Simulation summary

Formula; System; Theory; Remark; Result; lab value
tetragonal silver aluminum sulfide (101) with a cubic TbMg(100) overlayer; -; r2SCAN+rVV10 with HSE06 band edges; "this method failed a lab check: a barrier's change between two metals on one substrate; 4f levels left out"; "ΦBn 0.75 eV; ΦBp 2.44 eV"; -
Ti5Ge3 on Si(110); -; r2SCAN with HSE06 band edges; -; "ΦBn 0.314 eV; ΦBp 0.805 eV"; -
Fm-3m Ag(100) on Fm-3m LiCl(100); -; r2SCAN+rVV10 with HSE06 band edges; this method failed a lab check: a barrier's change between two metals on one substrate; "ΦBn 3.75 eV; ΦBp 4.14 eV"; -
orthorhombic CaNb2O4(010) with a cubic lithium(110) overlayer; -; r2SCAN+rVV10 with HSE06 band edges; this method failed a lab check: a barrier's change between two metals on one substrate; "ΦBn 1.82 eV; ΦBp 0.27 eV"; -
YAs on c-BN(001); -; r2SCAN with HSE06 band edges; this method failed its lab check; "ΦBn 3.59 eV; ΦBp 2.20 eV"; -
platinum/AlGaSb2(001) Schottky junction; -; r2SCAN with HSE06 band edges; "this method failed a lab check: a barrier's change between two contacts on one III–V crystal; this method failed a lab check: a barrier's change between two nitrides or other such compounds on Si or Ge"; ΦBn 0.59 eV; -
orthorhombic potassium peroxide (110) with a monoclinic zirconium tritelluride (001) overlayer; -; r2SCAN+rVV10 with HSE06 band edges; this method failed a lab check: a barrier's change between two metals on one substrate; "ΦBn 3.20 eV; ΦBp 1.04 eV"; -
aluminum/germanium(001) Schottky junction; -; r2SCAN with HSE06 band edges; -; "ΦBn 0.61 eV; ΦBp 0.04 eV"; Al on Ge: Schottky barrier for electrons 0.48 eV (300 K, n-type, vacuum-cleaved surface, capacitance-voltage), Schottky barrier for holes 0.18 eV
Fm-3m Al(100) on P-3m1 CaI2(0001), fit 2; -; r2SCAN+rVV10 with HSE06 band edges; this method failed a lab check: a barrier's change between two metals on one substrate; "ΦBn 1.61 eV; ΦBp 2.67 eV"; -
TiAl2/6H-SiC(0001) Schottky junction; -; r2SCAN with HSE06 band edges; this method failed its lab check; "ΦBn 0.55 eV; ΦBp 2.36 eV"; -
CaAu5/germanium(001) Schottky junction; -; r2SCAN with HSE06 band edges; this method failed its lab check; "ΦBn 0.40 eV; ΦBp 0.25 eV"; -
cubic zinc sulfide (110) with a monoclinic niobium diantimonide (20-1) overlayer; -; r2SCAN+rVV10 with HSE06 band edges; this method failed a lab check: a barrier's change between two metals on one substrate; "ΦBn 1.75 eV; ΦBp 1.65 eV"; -
NiAs on AlN(000-1); -; r2SCAN with HSE06 band edges; this method failed its lab check; "ΦBn 2.16 eV; ΦBp 3.44 eV"; -
P63/mmc Nb2GaC(0001) on F-43m InSb(111)B, fit 3; -; r2SCAN+rVV10 with HSE06 band edges; this method failed a lab check: a barrier's change between two metals on one substrate; "ΦBn -0.0793 eV; ΦBp 0.168 eV"; -
titanium nitride/InAlP2(110) Schottky junction; -; r2SCAN with HSE06 band edges; "this method failed a lab check: a barrier's change between two contacts on one III–V crystal; this method failed a lab check: a barrier's change between two nitrides or other such compounds on Si or Ge"; "ΦBn 0.799 eV; ΦBp 1.43 eV"; -
tetragonal tin monoxide (001) with a cubic ZrRh3(100) overlayer; -; r2SCAN+rVV10 with HSE06 band edges; this method failed a lab check: a barrier's change between two metals on one substrate; "ΦBn 0.04 eV; ΦBp 0.20 eV"; -
orthorhombic tantalum(V) nitride (001) with a cubic Pd3Sn(100) overlayer; -; r2SCAN+rVV10 with HSE06 band edges; this method failed a lab check: a barrier's change between two metals on one substrate; "ΦBn 0.97 eV; ΦBp 1.27 eV"; -
cubic ruthenium monosilicide (110) with a hexagonal ruthenium(0001) overlayer; -; r2SCAN+rVV10 with HSE06 band edges; this method failed a lab check: a barrier's change between two metals on one substrate; "ΦBn 0.45 eV; ΦBp 0.25 eV"; -
cubic cadmium sulfide (110) with a tetragonal niobium phosphide (101) overlayer; -; r2SCAN+rVV10 with HSE06 band edges; this method failed a lab check: a barrier's change between two metals on one substrate; "ΦBn 0.16 eV; ΦBp 1.95 eV"; -
tin/gallium phosphide (001) Schottky junction; -; r2SCAN with HSE06 band edges; "this method failed a lab check: a barrier's change between two contacts on one III–V crystal; this method failed a lab check: a barrier's change between two nitrides or other such compounds on Si or Ge"; "ΦBn 0.95 eV; ΦBp 1.28 eV"; -
ML α-In2Se3 (tetrahedral indium down) supported on tantalum disulfide; -; r2SCAN+rVV10 with HSE06 band edges; this method failed a lab check: a barrier's change between two contacts, against spectra; "ΦBn 1.34 eV; ΦBp 0.202 eV"; -
tetragonal hafnium oxide (001) with a cubic ZrRh3(100) overlayer; -; r2SCAN+rVV10 with HSE06 band edges; this method failed a lab check: a barrier's change between two metals on one substrate; "ΦBn 1.26 eV; ΦBp 5.05 eV"; -
nitinol/beryllium telluride (001) Schottky junction; -; r2SCAN with HSE06 band edges; this method failed its lab check; "ΦBn 1.47 eV; ΦBp 0.94 eV"; -
Y3Si5 on Ga2AsP(110); -; r2SCAN with HSE06 band edges; "this method failed a lab check: a barrier's change between two contacts on one III–V crystal; this method failed a lab check: a barrier's change between two nitrides or other such compounds on Si or Ge"; "ΦBn 0.98 eV; ΦBp 0.83 eV"; -
(010)-oriented NiSi contact on (001)-oriented silicon, with nitrogen substituted for silicon at the interface; 1.69×10¹⁴ per cm²; HSE06; "another sort of site lies lower; a nearly equal site gives another shift; a lone dopant may differ; an idealized interface; the same calculation in r2SCAN failed its lab check"; "electron barrier height 0.83 eV; Schottky barrier height to p-type material, φBp 0.32 eV"; -
P63/mmc V2GaC(0001) on Pnma GdAlO3(110); -; r2SCAN+rVV10 with HSE06 band edges; "this method failed a lab check: a barrier's change between two metals on one substrate; 4f levels left out"; "ΦBn 2.60 eV; ΦBp 4.24 eV"; -
Hf3Si2/3C-SiC(001) Schottky junction; -; r2SCAN with HSE06 band edges; this method failed its lab check; "ΦBn 0.84 eV; ΦBp 1.38 eV"; -
ML tin monoxide supported on niobium diselenide; -; r2SCAN+rVV10 with HSE06 band edges; this method failed a lab check: a barrier's change between two contacts, against spectra; "ΦBn 3.03 eV; ΦBp 0.962 eV"; -
pentatitanium trisilicide/Cd2SeTe(001) Schottky junction; -; r2SCAN with HSE06 band edges; "this method failed a lab check: a barrier's change between two contacts on one III–V crystal; this method failed a lab check: a barrier's change between two nitrides or other such compounds on Si or Ge"; "ΦBn -0.14 eV; ΦBp 1.23 eV"; -
cubic xenon(111) with a trigonal platinum diselenide (0001) overlayer; -; r2SCAN+rVV10 with HSE06 band edges; this method failed a lab check: a barrier's change between two metals on one substrate; "ΦBn 3.83 eV; ΦBp 3.14 eV"; -
palladium(001)/copper aluminum oxide (01−12) (delafossite type); -; r2SCAN+rVV10 with HSE06 band edges; -; ΦBn 2.05 eV; -
AuGa on InGaAs2(001); -; r2SCAN with HSE06 band edges; this method failed its lab check; "ΦBn 0.03 eV; ΦBp 0.49 eV"; -